Computed values

crystal  symmetry  method  result
Ruddlesden-Popper Ba2ZrO4  I4/mmm  PBEsol  volume of the conventional unit cell 231.9 Å³; number of atoms in the cell 14
Sb2AsPF  C2/m  PBE+D3(BJ)  volume of the conventional unit cell 434.0 Å³; number of formula units Z 4
Mg2VO4  C2/m  HISS  volume of the conventional unit cell (14 atoms) 156.3 Å³
Nb4CoRh3  Fmm2  SevenNet-l3i5 (machine-learned potential)  volume of the conventional unit cell (32 atoms) 504.1 Å³
Na2SnCl5F  Cm  r²SCAN+D3(BJ)-ATM  volume of the conventional unit cell (18 atoms) 414.2 Å³; volume per atom 23.01 Å³
cubic perovskite strontium germanate  -  HSE06  volume of the conventional unit cell (Z = 1) 54.70 Å³; volume per atom 10.94 Å³
Cs2TeCl4Br2  I4/mmm  r2SCAN  volume of the conventional unit cell (Z = 2) 621.1 Å³
Sc5Ge2S3  I4/mmm  r2SCAN  volume of the conventional unit cell 382.0 Å³; number of atoms in the cell 20
ordered Cd0.8Hg0.2Te  I-4  MACE-MPA-0 (machine-learned potential)  volume of the conventional unit cell 737.0 Å³; number of atoms in the cell 20
Ba4N2HCl  R-3m  PBE0  volume of the conventional unit cell (hexagonal axes) 619.5 Å³; number of formula units Z 3
Ni2Sb2Te  P63mc  r2SCAN  volume of the conventional unit cell 205.2 Å³; number of atoms in the cell 10; volume per atom 20.52 Å³
HfThI8  I-4m2  PBEsol  volume of the conventional unit cell 737.3 Å³; number of atoms in the cell 20; volume per atom 36.86 Å³
omeiite (OsAs2)  Pnnm  revPBE+D3  volume of the conventional unit cell 99.78 Å³; number of atoms in the cell 6
RbLiZrF6  P312  LDA  volume of the conventional unit cell (Z = 1) 139.7 Å³; volume per atom 15.52 Å³
Cs3RbMn2Cl9  P-3m1  r²SCAN+U+rVV10  volume of the conventional unit cell 451.6 Å³; number of formula units Z 1
melonite (nickel ditelluride)  -  LAK  volume of the conventional unit cell 78.69 Å³; number of formula units Z 1
inverse Heusler Fe2CoSi  F-43m  r2SCAN  volume of the conventional unit cell (Z = 4) 172.5 Å³; volume per atom 10.78 Å³
Mo5RuCuAl  Pmm2  HSE06  volume of the conventional unit cell (8 atoms) 115.4 Å³
Sc4OsCl4  C2/c  r2SCAN  volume of the conventional unit cell (36 atoms) 790.8 Å³
SrRu2Ge2  I4/mmm  HSE06  volume of the conventional unit cell 192.1 Å³; number of atoms in the cell 10; volume per atom 19.21 Å³
MoWO6  Amm2  PBE  volume of the conventional unit cell 230.7 Å³; number of formula units Z 2; volume per atom 14.42 Å³
GeSi7  P63mc  HSE06  volume of the conventional unit cell 326.7 Å³; number of formula units Z 2; volume per atom 20.42 Å³
AuSbAs  P3m1  PBEsol  volume of the conventional unit cell (Z = 1) 64.46 Å³
perovskite KNiF3  Pm-3m  RPBE  volume of the conventional unit cell 70.40 Å³; number of atoms in the cell 5